Compound  Space group  Theory  C11 [GPa]  C12 [GPa]  C13 [GPa]  C22 [GPa]  C23 [GPa]  C33 [GPa]
Ti6NbRh5  Immm  DFT (r2SCAN)  279  156  161  264  152  285